Nb3AgO8 (space group Ibam), O vacancy (V_O), site 8j at 0.11 0.57 0, in equilibrium with the phases into which the crystal would decompose / r2SCAN with HSE06 band edges (remark: further charges may be stable) / defect formation energy E^f for a mid-gap Fermi level 1.42 eV
C18H12Lu2O14 (space group P-1), S at the O position (S_O), site 2i at 0.25 0.99 0.61, in equilibrium with the phases into which the crystal would decompose / r2SCAN+rVV10 with HSE06 band edges / defect formation energy E^f for a mid-gap Fermi level 0.99 eV
Al14Mg3O24 (space group Cm), Pr at the Mg position (Pr_Mg), site 2a at 0 0 0, in the growth that favours it most / r2SCAN with HSE06 band edges (remark: further charges may be stable) / defect formation energy E^f for a mid-gap Fermi level 1.23 eV
Sc2SrS4 (space group Pnma), S vacancy (V_S), site 4c at 0.38 0.25 0.53, in the growth that favours it most / r2SCAN with HSE06 band edges (remark: further charges may be stable) / defect formation energy E^f for a mid-gap Fermi level 0.32 eV
TaLuO4 (space group I41/a), F at the O position (F_O), in the growth that favours it most / r2SCAN with HSE06 band edges / defect formation energy E^f for a mid-gap Fermi level -0.35 eV
ABW-type AlRbSiO4, H interstitial (H_i), in the growth that favours it most / r2SCAN with HSE06 band edges / defect formation energy E^f for a mid-gap Fermi level 1.65 eV
Cu2HgSnTe4 (space group I-42m), Mg on Cu's site, in the growth that favours it most / r2SCAN+rVV10 with HSE06 band edges (remark: further charges may be stable) / defect formation energy E^f for a mid-gap Fermi level 0.40 eV
InPrO3 perovskite, Fe at the In position (Fe_In), in the growth that favours it most / r2SCAN with HSE06 band edges / defect formation energy E^f for a mid-gap Fermi level 0.49 eV
BiO4N (space group Pcca), O vacancy (V_O), site 4d at 0.25 0 0.01, in equilibrium with the phases into which the crystal would decompose / r2SCAN+rVV10 with HSE06 band edges (remark: further charges may be stable) / defect formation energy E^f for a mid-gap Fermi level 2.97 eV
orthorhombic YF3, H interstitial (H_i), in the growth that favours it most / r2SCAN with HSE06 band edges / defect formation energy E^f for a mid-gap Fermi level 1.88 eV
Ti2PbO6 (space group C2/m), F at the O position (F_O), site 4i at 0.35 0 0.89, in equilibrium with the phases into which the crystal would decompose / r2SCAN with HSE06 band edges / defect formation energy E^f for a mid-gap Fermi level -0.49 eV
Ba2Si5N8 (space group Pmn21), Ni at the Si position (Ni_Si), site 4b at 0.25 0.66 0.19, in the growth that favours it most / r2SCAN with HSE06 band edges (remark: further charges may be stable) / defect formation energy E^f for a mid-gap Fermi level 2.91 eV
Zn2SiO4 (space group I-42d), O vacancy (V_O), in the growth that favours it most / r2SCAN with HSE06 band edges (remark: further charges may be stable) / defect formation energy E^f for a mid-gap Fermi level 1.11 eV
Zn2CdTe3 (space group Cc), Zn self-interstitial (Zn_i), in the growth that favours it most / r2SCAN+rVV10 with HSE06 band edges / defect formation energy E^f for a mid-gap Fermi level 1.94 eV
InAlO3 (space group P63/mmc), O vacancy, site 4f at 1/3 2/3 0.09, in the growth that favours it most / r2SCAN with HSE06 band edges (remark: further charges may be stable) / defect formation energy E^f for a mid-gap Fermi level 0.73 eV
distorted perovskite HfSrS3, Li at the Sr position (Li_Sr), in the growth that favours it most / r2SCAN with HSE06 band edges (remark: further charges may be stable) / defect formation energy E^f for a mid-gap Fermi level 0.98 eV
Ga4SnS7 (space group Pc), Mg on Ga's site, site 2a at 0.5 0.07 0.0, in the growth that favours it most / r2SCAN with HSE06 band edges / defect formation energy E^f for a mid-gap Fermi level 0.41 eV
YTbRb2O4 (space group P-3m1), Y vacancy (V_Y), in the growth that favours it most / r2SCAN with HSE06 band edges / defect formation energy E^f for a mid-gap Fermi level 2.15 eV
PrLiO2 (space group P21/c), Nd at the Pr position (Nd_Pr), in the growth that favours it most / r2SCAN with HSE06 band edges / defect formation energy E^f for a mid-gap Fermi level 0.04 eV
Sc2TeSe2 (space group Immm), interstitial H, in the growth that favours it most / r2SCAN+rVV10 with HSE06 band edges / defect formation energy E^f for a mid-gap Fermi level 1.33 eV
MoO3 (space group P63/m), interstitial Mo, in equilibrium with the phases into which the crystal would decompose / r2SCAN with HSE06 band edges (remark: further charges may be stable) / defect formation energy E^f for a mid-gap Fermi level 6.49 eV
GaAl3Sb4 (space group P-43m), Sb on Ga's site, in the growth that favours it most / r2SCAN+rVV10 with HSE06 band edges (remark: further charges may be stable) / defect formation energy E^f for a mid-gap Fermi level 1.37 eV
SrLaMgTaO6 (space group Pc), interstitial H, in the growth that favours it most / r2SCAN with HSE06 band edges / defect formation energy E^f for a mid-gap Fermi level 1.24 eV
CsMgH3 (space group R-3m), interstitial Cs, in equilibrium with the phases into which the crystal would decompose / r2SCAN with HSE06 band edges (remark: further charges may be stable) / defect formation energy E^f for a mid-gap Fermi level 2.08 eV
ferroelectric orthorhombic ZrO2, Mg at the Zr position (Mg_Zr), in the growth that favours it most / r2SCAN with HSE06 band edges (remark: further charges may be stable) / defect formation energy E^f for a mid-gap Fermi level 0.09 eV
3R-MoS2 (space group R3m), N at the S position (N_S), site 3a at 0 0 0.25, in the growth that favours it most / r2SCAN+rVV10 with HSE06 band edges / defect formation energy E^f for a mid-gap Fermi level 1.09 eV
Ga2MgSiN4 (space group I-42m), H interstitial (H_i), in the growth that favours it most / r2SCAN with HSE06 band edges / defect formation energy E^f for a mid-gap Fermi level 1.67 eV
Cd3HgTe4 (space group I-42m), H interstitial (H_i), in the growth that favours it most / r2SCAN+rVV10 with HSE06 band edges / defect formation energy E^f for a mid-gap Fermi level 1.70 eV
AlCdAgTe3 (space group Cm), Fe at the Al position (Fe_Al), in the growth that favours it most / r2SCAN+rVV10 with HSE06 band edges / defect formation energy E^f for a mid-gap Fermi level 0.27 eV
alpha-YSF (space group P4/nmm), N on S's site, in the growth that favours it most / r2SCAN with HSE06 band edges / defect formation energy E^f for a mid-gap Fermi level 2.29 eV
CoGeTe (space group Pbca), O at the Te position (O_Te), in the growth that favours it most / r2SCAN with HSE06 band edges / defect formation energy E^f for a mid-gap Fermi level 3.09 eV
SnBiAgTe3 (space group P21/m), Te vacancy (V_Te), site 2e at 0.73 0.25 0.98, in the growth that favours it most / r2SCAN+rVV10 with HSE06 band edges (remark: further charges may be stable; By its imaginary polar vibration the perfect crystal would distort at 0 K, and these numbers are for the undistorted form) / defect formation energy E^f for a mid-gap Fermi level 1.01 eV